Simulation summary

According to Stillinger-Weber (force field), Zn$_6$STe$_5$ (P3m1, no. 156) has a unit cell volume (12 atoms) of 321.7 Å³ and a volume per atom of 26.81 Å³. At the r²SCAN level, KSb(BO$_3$)$_2$ (R$\bar{3}$, no. 148) shows a cell volume (hexagonal axes, 30 atoms) of 377.1 Å³ and a volume per atom of 12.57 Å³. At the EAM (force field) level, Pt$_3$Ni$_2$Au (P4/mmm, no. 123) shows a cell volume V of 82.58 Å³ and a number of formula units Z of 1. At the AM05 level, Ca$_2$Pd$_3$Au (R$\bar{3}$m, no. 166) shows a unit cell volume (hexagonal axes, 18 atoms) of 340.6 Å³. At the GGA-PBE level, Ni (Fm-3m) shows a volume of the conventional unit cell (4 atoms) of 44.11 Å³. According to r²SCAN, CsAlTiO$_4$ (Imm2, no. 44) has a cell volume (28 atoms) of 515.5 Å³. According to HSE, Sn$_3$Si$_3$N$_8$ (C2, no. 5) has a volume of the unit cell of 335.5 Å³, a number of formula units Z of 2 and a volume per atom of 11.98 Å³. At the optB86b-vdW level, AuPbCl$_3$ (Pm, no. 6) shows a cell volume V (5 atoms) of 150.3 Å³. According to r²SCAN, Pt$_3$Cu$_4$Sn (P$\bar{1}$, no. 2) has a volume of the unit cell of 113.0 Å³, a number of formula units Z of 1 and a volume per atom of 14.12 Å³. According to HISS, Na$_2$SrSiO$_4$ (I$\bar{4}$2m, no. 121) has a unit cell volume (Z = 2) of 207.2 Å³. At the GGA-PBEsol level, Sc$_4$AlN$_5$ (C2/m, no. 12) shows a unit cell volume of 212.4 Å³ and a number of formula units Z of 2. At the N12 level, CaPdTe (I41md) shows a unit cell volume of 292.0 Å³, a number of formula units Z of 4 and a volume per atom of 24.33 Å³. According to r2SCAN+U, Rb$_2$PaNp$_3$O$_{12}$ (P$\bar{1}$, no. 2) has a unit cell volume of 354.1 Å³ and a number of atoms in the cell of 18. At the r2SCAN+rVV10 level, Cs3Na2TiP3 (Cmce) shows a unit cell volume (72 atoms) of 2155 Å³ and a volume per atom of 29.93 Å³. According to RPBE, Sc$_5$Sn$_3$ (P6$_3$/mcm, no. 193) has a volume of the conventional unit cell of 388.6 Å³ and a number of atoms in the cell of 16. At the r2SCAN+rVV10 level, GaHfF$_7$ (Fddd, no. 70) shows a unit cell volume (Z = 16) of 1748 Å³. According to LDA, MnIr$_3$ (Pm$\bar{3}$m, no. 221) has a volume of the conventional unit cell of 52.24 Å³ and a number of atoms in the cell of 4. According to GGA-PBE, HfZrC$_2$ (R$\bar{3}$m, no. 166) has a unit cell volume (hexagonal axes) of 153.6 Å³ and a number of formula units Z of 3. According to r2SCAN+U, Li$_2$Mn$_3$SbO$_8$ (C2/m, no. 12) has a conventional cell volume (Z = 2) of 307.2 Å³. At the r²SCAN level, Mg$_4$SeTe$_3$ (P$\bar{4}$m2, no. 115) (remark: doubtful: two programs disagree under PBEsol) shows a conventional cell volume of 254.0 Å³, a number of atoms in the cell of 8 and a volume per atom of 31.76 Å³. According to optB88-vdW, CdSnS2 (P4/mmm) has a unit cell volume of 93.85 Å³, a number of atoms in the cell of 4 and a volume per atom of 23.46 Å³. According to r2SCAN+U, Sr2FeTaO6 (P4/mmm) has a unit cell volume of 261.0 Å³, a number of formula units Z of 2 and a volume per atom of 13.05 Å³. At the r²SCAN level, Cu$_2$ZrSn$_2$S$_5$ (C2/m, no. 12) shows a unit cell volume (Z = 2) of 411.8 Å³. At the GGA-PBE level, BaCdAlSi$_2$ (P3m1, no. 156) shows a volume of the unit cell (Z = 1) of 130.4 Å³. At the SevenNet-l3i5 (machine-learned potential) level, AuScO2 (R-3m) shows a unit cell volume (hexagonal axes, Z = 3) of 171.3 Å³. At the r²SCAN level, V4Au3 (P6/mmm) shows a unit cell volume of 110.1 Å³, a number of atoms in the cell of 7 and a volume per atom of 15.72 Å³. At the r²SCAN level, In$_4$BSb$_5$ (Imm2, no. 44) shows a unit cell volume (20 atoms) of 624.7 Å³. According to HSE06+D3, MnNb$_2$S$_4$ (Pnnm, no. 58) has a unit cell volume (14 atoms) of 236.6 Å³. At the GGA-PBEsol level, HfMoN2 (P-6m2) shows a unit cell volume (4 atoms) of 42.24 Å³. At the PET-OMAD-S (machine-learned potential) level, Co$_2$Al$_5$ (P6$_3$/mmc, no. 194) shows a unit cell volume (28 atoms) of 377.0 Å³. At the TPSS level, VZrCN (R3m, no. 160) shows a cell volume V (hexagonal axes, 12 atoms) of 128.1 Å³ and a volume per atom of 10.67 Å³. At the r2SCAN+rVV10 level, Na$_2$Li$_2$BaP$_2$ (R$\bar{3}$m, no. 166) shows a unit cell volume (hexagonal axes, Z = 3) of 464.5 Å³.